Computed values

At the rVV10 level, C₈H₈I₄ (P2₁/c, #14) shows a volume of the unit cell of 604.3 Å³, a number of atoms in the cell of 40 and a volume per atom of 15.11 Å³. At the DFT (PBE) level, gamma-ZrH (P4₂/mmc, #131) shows a conventional cell volume of 52.41 Å³ and a number of atoms in the cell of 4. At the PBE+D3(BJ) level, WMoS2Te2 (P-6m2) shows a volume of the unit cell of 123.0 Å³ and a number of formula units Z of 1. At the DFT (r2SCAN) level, Mg₃(OH)₂F₄ (Pnnm, #58) shows a unit cell volume (Z = 2) of 208.1 Å³. According to r2SCAN+rVV10, Zr2I3Br (P21/m) has a unit cell volume of 367.8 Å³ and a number of atoms in the cell of 12. At the PET-MAD-S 1.6 (machine-learned potential) level, Ga₅InN₆ (P4/mmm, #123) shows a unit cell volume of 120.0 Å³ and a number of atoms in the cell of 12. According to PET-OMat-S+D3(BJ) (machine-learned potential), InGaSe₂ (P-3m1, #164) has a cell volume of 216.0 Å³ and a number of formula units Z of 2. At the DFT (PBEsol) level, Cr₃B₄ (Immm, #71) shows a cell volume V (Z = 2) of 109.2 Å³ and a volume per atom of 7.800 Å³.